formula  space group  theory  remark  result  measured
monoclinic Sr₃CuNb₂O₉  C2/m  r²SCAN+U  -  E_above_hull 8 meV per atom; density 5.62 g/cc  -
hcp krypton  -  r²SCAN+rVV10  -  E_above_hull 0.0 meV per atom; cohesive energy E_c 0.14 eV atom⁻¹; density 3.21 g/cc  Kr (solid, Fm-3m): cohesive energy 11.7 kJ/mol, density 2.82 g/cm³ (solid state)
LiBiMnBr6  P-31c  r²SCAN+U+rVV10  -  E_above_hull 21 meV per atom; density 4.86 g/cc; ΔH_f (incl. SOC) -1.102 eV atom⁻¹  -
monoclinic Na₂MnSn₂S₆  C2/m  r2SCAN meta-GGA  -  E_above_hull 0.0 meV per atom; cohesive energy E_c 3.60 eV atom⁻¹; density 3.62 g/cc; ΔH_f (incl. SOC) -0.904 eV atom⁻¹  -
gamma-manganese tetraphosphide  -  r2SCAN meta-GGA  -  E_above_hull 0.0 meV per atom; cohesive energy E_c 3.70 eV atom⁻¹; density 4.10 g/cc  MnP4 (monoclinic 8-layer (8L), C2/c): density 4.082 g/cm³ (298 K, X-ray density)
rhombohedral CaTiMo(PO₄)₃  R3c  r²SCAN+U  -  E_above_hull 13 meV per atom; density 3.25 g/cc  -
InAsSe3S  P1  r²SCAN+rVV10  -  E_above_hull 96 meV per atom; cohesive energy E_c 3.08 eV atom⁻¹; density 4.56 g/cc  -
monoclinic K₂UI₈  C2/m  r²SCAN+rVV10  -  E_above_hull 68 meV per atom; cohesive energy E_c 2.84 eV atom⁻¹; density 4.15 g/cc; ΔH_f (incl. SOC) -1.059 eV atom⁻¹  -
rhombohedral Cu₂MgRh₄S₈  R3̄m  r2SCAN meta-GGA  -  E_above_hull 59 meV per atom; cohesive energy E_c 4.30 eV atom⁻¹; density 5.49 g/cc  -
monoclinic Rb₂LaScSe₄  P2/m  r²SCAN+rVV10  -  E_above_hull 37 meV per atom; cohesive energy E_c 4.55 eV atom⁻¹; density 4.57 g/cc  -
rhombohedral ordered Ba₀.₅Sr₀.₅SeO₃  R3̄  r2SCAN meta-GGA  -  E_above_hull 95 meV per atom; cohesive energy E_c 4.56 eV atom⁻¹; density 4.42 g/cc  -
Tl2PbHfCl8  P2/m  r²SCAN+rVV10  -  E_above_hull 108 meV per atom; cohesive energy E_c 3.72 eV atom⁻¹; density 4.76 g/cc; ΔH_f (incl. SOC) -1.579 eV atom⁻¹  -
orthorhombic CaIn₄Se₇  Pmn2₁  r²SCAN+rVV10  -  E_above_hull 77 meV per atom; cohesive energy E_c 3.52 eV atom⁻¹; density 4.72 g/cc  -
monoclinic ordered K₀.₅Na₀.₅TlI₂  P2/m  r²SCAN+rVV10  -  E_above_hull 26 meV per atom; cohesive energy E_c 2.70 eV atom⁻¹; density 5.06 g/cc; ΔH_f (incl. SOC) -1.078 eV atom⁻¹  -
Tl2BaCeSe4  P2/m  r²SCAN+rVV10  -  E_above_hull 53 meV per atom; cohesive energy E_c 4.20 eV atom⁻¹; density 6.47 g/cc; ΔH_f (incl. SOC) -1.405 eV atom⁻¹  -
cubic Tm₃Au₃Sb₄  I4̄3d  r2SCAN meta-GGA  4f levels left out  E_above_hull 0.0 meV per atom; density 11.15 g/cc; ΔH_f (incl. SOC) -0.876 eV atom⁻¹  -